Computed values

[MACE-MPA-0 (machine-learned potential)] Al3Cd3O2SSb3 (space group Cm, no. 8): volume of the unit cell = 584.3 Å³, number of atoms in the cell = 24, volume per atom = 24.35 Å³
[r2SCAN] LuNbO3 (space group Immm, no. 71): unit cell volume = 244.4 Å³, number of formula units Z = 4, volume per atom = 12.22 Å³